Crystal & Space group & Functional & Remark & E_mix (ref. CSi3 and CGe3, both Pmmn) [meV/atom] \\
\hline
CSiGe2 & Pmn21 & hybrid DFT (HSE06) & doubtful: it includes the strain energy of another functional's geometry & 0.815 \\